DFT results

Task: estimate the r2SCAN with HSE06 band edges result for a N substitutional on Se in Cu$_2$InBSe$_4$ (I$\bar{4}$, No. 82) (in the growth limit that most favours this defect).
Answer: charge-state 0 formation energy (E$_F$ at the VB maximum) 3.99 eV and charge-state -1 formation energy (E$_F$ at the VB maximum) 4.07 eV

Task: estimate the r2SCAN with HSE06 band edges result for a Li-on-Ca antisite defect in Li$_4$CaB$_{10}$O$_{16}$(OH)$_4$ (Pnc2, No. 30) (in the growth limit that most favours this defect) (remark: further charges may be stable).
Answer: charge-state 0 formation energy (E$_F$ at the VB maximum) 1.33 eV and charge-state -1 formation energy (E$_F$ at the VB maximum) 3.30 eV

Q: What does r2SCAN with HSE06 band edges give for a Cl substitutional on O in scheelite-type strontium tungsten oxide (in the growth limit that most favours this defect)?
A: The charge-state +1 formation energy (E$_F$ at the VB maximum) is -1.67 eV, the charge-state 0 formation energy (E$_F$ at the VB maximum) is 2.31 eV and the charge-state -1 formation energy (E$_F$ at the VB maximum) is 8.75 eV.

Q: What does r2SCAN+rVV10 with HSE06 band edges give for a Co substitutional on Mg in MgZnSe$_2$ (Pmn2$_1$, No. 31) (in the growth limit that most favours this defect)?
A: The charge-state +2 formation energy (E$_F$ at the VB maximum) is 0.61 eV, the charge-state +1 formation energy (E$_F$ at the VB maximum) is -0.04 eV, the charge-state 0 formation energy (E$_F$ at the VB maximum) is 0.14 eV and the charge-state -1 formation energy (E$_F$ at the VB maximum) is 2.82 eV.

Q: What does r2SCAN with HSE06 band edges give for interstitial S in ZnP2S6 (C2/c) (in the growth that favours it most) (remark: further charges may be stable)?
A: The charge-state 0 formation energy (E$_F$ at the VB maximum) is 0.99 eV, the charge-state -1 formation energy (E$_F$ at the VB maximum) is 3.25 eV and the charge-state -2 formation energy (E$_F$ at the VB maximum) is 6.17 eV.

Task: estimate the r2SCAN with HSE06 band edges result for a Se monovacancy in Ag$_2$AlBSe$_4$ (I$\bar{4}$, No. 82) (in the growth limit that most favours this defect).
Answer: charge-state -4 formation energy (E$_F$ at the VB maximum) 12.03 eV

Q: What does r2SCAN with HSE06 band edges give for a Ba self-interstitial in BaCu$_2$Se$_2$ (Pnma, No. 62) (in the growth limit that most favours this defect) (remark: further charges may be stable)?
A: The charge-state +2 formation energy (E$_F$ at the VB maximum) is 4.43 eV, the charge-state +1 formation energy (E$_F$ at the VB maximum) is 5.97 eV and the charge-state 0 formation energy (E$_F$ at the VB maximum) is 7.36 eV.

Q: What does r2SCAN with HSE06 band edges give for a Mo-on-Y antisite defect in Y$_2$MoO$_3$(SeO$_3$)$_3$ (P$\bar{1}$, No. 2) (2i site, fractional coordinates 0.2, 0.18, 0.17, growth regime where this defect forms most readily)?
A: The charge-state +3 formation energy (E$_F$ at the VB maximum) is -1.96 eV, the charge-state +2 formation energy (E$_F$ at the VB maximum) is -0.83 eV, the charge-state 0 formation energy (E$_F$ at the VB maximum) is 3.48 eV, the charge-state -1 formation energy (E$_F$ at the VB maximum) is 6.78 eV and the charge-state -2 formation energy (E$_F$ at the VB maximum) is 10.78 eV.

Q: What does r2SCAN with HSE06 band edges give for a C substitutional on O in CaS$_3$O$_{10}$ (P2$_1$/c, No. 14) (4e position (0.18, 0.65, 0.35), grown under conditions most conducive to this defect) (remark: further charges may be stable)?
A: The charge-state 0 formation energy (E$_F$ at the VB maximum) is 3.62 eV.

Q: What does r2SCAN+rVV10 with HSE06 band edges give for a Cl substitutional on Se in PdSe$_2$ (palladium diselenide) (P2$_1$/c, No. 14) (in the growth limit that most favours this defect) (remark: further charges may be stable)?
A: The charge-state +1 formation energy (E$_F$ at the VB maximum) is 1.83 eV, the charge-state 0 formation energy (E$_F$ at the VB maximum) is 1.18 eV and the charge-state -1 formation energy (E$_F$ at the VB maximum) is 1.89 eV.

Task: estimate the r2SCAN with HSE06 band edges result for Al on Y's site in YAlF6 (Fm-3m) (in the growth that favours it most) (remark: further charges may be stable).
Answer: charge-state +1 formation energy (E$_F$ at the VB maximum) -1.47 eV and charge-state 0 formation energy (E$_F$ at the VB maximum) 1.28 eV

Q: What does r2SCAN with HSE06 band edges give for H at an interstitial site in Cu$_2$CdSnSe$_2$S$_2$ (Fmm2, No. 42) (in the growth limit that most favours this defect)?
A: The charge-state +1 formation energy (E$_F$ at the VB maximum) is 0.82 eV, the charge-state 0 formation energy (E$_F$ at the VB maximum) is 1.67 eV and the charge-state -1 formation energy (E$_F$ at the VB maximum) is 2.76 eV.